First-principles data

Task: estimate the r²SCAN result for InZn₅Ag₆ (space group Cmmm).
Answer: field gradient Vzz (In) -1.42 ×10²¹ V/m², field gradient's asymmetry (In) 0.72, quadrupole coupling size (In) 26.6 MHz and highest NQR line (In) 4.24 MHz

Task: estimate the r²SCAN result for RhCaF₆ (space group R-3).
Answer: field gradient Vzz (Ca) -0.54 ×10²¹ V/m², field gradient's asymmetry (Ca) 0.00, quadrupole coupling size (Ca) 0.536 MHz, highest NQR line (Ca) 0.115 MHz, field gradient Vzz (Rh) 24.3 ×10²¹ V/m² and field gradient's asymmetry (Rh) 0.00